We ran r2SCAN meta-GGA on the hafnium ruthenium boride Hf$_2$RuB$_2$ [P4/mbm, no. 127] and found that its plasma frequency is 3.01 eV, its rms Fermi velocity is 4.00 ×10⁵ m/s, its resistivity times mean free path is 24.8 ×10⁻¹⁶ Ω m², its lowest plasma frequency is 2.19 eV, its highest plasma frequency is 4.19 eV and its resistivity times mean free path along best axis is 14.7 ×10⁻¹⁶ Ω m².

We ran r2SCAN+rVV10 on the strontium calcium scandium selenide SrCa$_2$ScSe$_4$ [P2/m, no. 10] and found that its plasma frequency is 2.85 eV, its rms Fermi velocity is 4.74 ×10⁵ m/s, its resistivity times mean free path is 29.7 ×10⁻¹⁶ Ω m², its lowest plasma frequency is 2.65 eV, its highest plasma frequency is 3.16 eV and its resistivity times mean free path along best axis is 24.5 ×10⁻¹⁶ Ω m².

We ran r2SCAN meta-GGA on LaRh intermetallic [Pnma, no. 62] and found that its plasma frequency is 2.64 eV, its rms Fermi velocity is 4.27 ×10⁵ m/s, its resistivity times mean free path is 32.2 ×10⁻¹⁶ Ω m², its lowest plasma frequency is 2.14 eV, its highest plasma frequency is 3.14 eV and its resistivity times mean free path along best axis is 24.4 ×10⁻¹⁶ Ω m².

When Ru$_2$Sr$_2$Ge$_2$C [C2/m, no. 12] is calculated with r2SCAN meta-GGA, the plasma frequency is 3.37 eV, the rms Fermi velocity is 5.37 ×10⁵ m/s, the resistivity times mean free path is 24.2 ×10⁻¹⁶ Ω m², the lowest plasma frequency is 2.14 eV, the highest plasma frequency is 4.20 eV and the resistivity times mean free path along best axis is 15.9 ×10⁻¹⁶ Ω m².

When the gold arsenide Au$_5$As$_3$ [Amm2, no. 38] is calculated with r2SCAN meta-GGA, the plasma frequency is 3.66 eV, the rms Fermi velocity is 6.08 ×10⁵ m/s, the resistivity times mean free path is 23.8 ×10⁻¹⁶ Ω m², the lowest plasma frequency is 3.39 eV, the highest plasma frequency is 3.90 eV and the resistivity times mean free path along best axis is 21.9 ×10⁻¹⁶ Ω m².

We ran r2SCAN meta-GGA on Fe2Rh4Pt3 [P-1] and found that its plasma frequency is 3.18 eV, its rms Fermi velocity is 2.21 ×10⁵ m/s, its resistivity times mean free path is 12.0 ×10⁻¹⁶ Ω m², its lowest plasma frequency is 2.88 eV, its highest plasma frequency is 3.57 eV and its resistivity times mean free path along best axis is 10.1 ×10⁻¹⁶ Ω m².

When the sodium nickel plutonium sulfide NaNiPu$_2$S$_4$ [Cmcm, no. 63] is calculated with r2SCAN meta-GGA, the plasma frequency is 1.16 eV, the rms Fermi velocity is 1.71 ×10⁵ m/s, the resistivity times mean free path is 66.2 ×10⁻¹⁶ Ω m², the lowest plasma frequency is 0.67 eV, the highest plasma frequency is 1.61 eV and the resistivity times mean free path along best axis is 36.9 ×10⁻¹⁶ Ω m².

When Th$_5$PSe$_4$ [I4/mmm, no. 139] is calculated with r2SCAN+rVV10, the plasma frequency is 5.01 eV, the rms Fermi velocity is 6.14 ×10⁵ m/s, the resistivity times mean free path is 12.7 ×10⁻¹⁶ Ω m², the lowest plasma frequency is 4.85 eV, the highest plasma frequency is 5.09 eV and the resistivity times mean free path along best axis is 12.1 ×10⁻¹⁶ Ω m².